DFT results

| crystal | symmetry | case | theory | remark | result |
|---|---|---|---|---|---|
| Mn2PdPt5 | Pbam | - | r2SCAN meta-GGA | - | number of electrons in occupied 3d states per Mn atom 5.5; normalized first moment of the occupied Mn 3d projected density of states about E_F -2.82 eV; number of electrons in occupied 4d states per Pd atom 9.3; normalized first moment of the occupied Pd 4d projected density of states about E_F -3.06 eV; number of electrons in occupied 5d states per Pt atom 9.0; normalized first moment of the occupied Pt 5d projected density of states about E_F -3.36 eV |
| Bi2TeO6 | Aea2 | - | DFT-LDA | doubtful: it includes the strain energy of another functional's geometry | E_form -1.51 eV/atom |
| GaHg₂CuSe₄ | I-4, No. 82 | - | ωB97X | - | calculated E_g (direct) 4.482 eV |
| SnPb₄S₃TeSe | Imm2, No. 44 | - | revPBE0 | doubtful: the cell and its end members may not have kept one structure | Pb₄SnS₃Se₂–Pb₄SnS₃Te₂ mixing energy (Imm2 endmembers as reference) 1.057 meV atom⁻¹ |
| Bi₂YF₁₁ | Ibam, No. 72 | - | r2SCAN meta-GGA | - | spectral reflectance R(λ) at 450 nm 5 %; spectral reflectance R(λ) at 550 nm 4 %; spectral reflectance R(λ) at 633 nm 3 %; spectral reflectance R(λ) at 650 nm 5 % |
| Al₆ScY | P-6m2, No. 187 | - | r2SCAN+SOC | - | E_form -0.44 eV/atom |
| PtCdCuO₄ | Imma, No. 74 | - | r2SCAN+U | - | number of electrons in occupied 3d states per Cu atom 9.2; centre of gravity of the occupied Cu 3d states with respect to the top of the valence band -3.55 eV; number of electrons in occupied 4d states per Cd atom 9.9; centre of gravity of the occupied Cd 4d states with respect to the top of the valence band -7.50 eV; number of electrons in occupied 5d states per Pt atom 7.6; centre of gravity of the occupied Pt 5d states with respect to the top of the valence band -3.68 eV |
| CdHg₂MgSe₄ | I-42m, No. 121 | (001) slab, half a layer of Hg termination above 2 Se, from the bulk band edges | r2SCAN+rVV10 | - | surface ionization potential 5.78 eV |
| Ce2Pt2In | P4/mbm | - | r2SCAN meta-GGA | - | magnetization M 0.00 μB per atom |
| ThRe2SiC | Cmcm | - | r2SCAN meta-GGA | - | average volume per atom 16.2 Å³/atom |
| cristobalite-type BAsO₄ | - | +2.4% biaxial strain in the (110) plane, other dimensions held | PET-MAD-S 1.6 (machine-learned potential) | without LO-TO splitting | highest-frequency Γ mode without LO–TO splitting 964 1/cm |
| CdS(11-20) (P6₃mc)/Sr₂SnS₄(100) (Ama2) heterojunction, coincidence cell 2 | - | - | r2SCAN+rVV10 with HSE06 band edges | - | ΔE_v (CdS relative to Sr₂SnS₄) 0.412 eV; ΔE_c (CdS relative to Sr₂SnS₄) -0.983 eV |
| P63/mmc BN(0001) on Pnma YAlO3(110) | - | - | r2SCAN+rVV10 with HSE06 band edges | - | ΔE_v (BN relative to YAlO₃) 0.33 eV; ΔE_c (BN relative to YAlO₃) -1.51 eV |
| GaBa₄SbO₈ | Cmmm, No. 65 | - | r2SCAN meta-GGA | - | E_form -2.59 eV/atom |
| Zn₂Cr₄CAs | P-3m1, No. 164 | - | WC | - | magnetization M 0.00 μB per atom |
| Li5CrBr2Cl6 | Cmmm | - | r2SCAN+U | - | 300 K effective density of valence-band states N_V 9.2e+19 cm⁻³; separation of the two highest valence bands in the VBM spin channel 0.16 eV; ΔE to VB top of opposite spin 0.17 eV |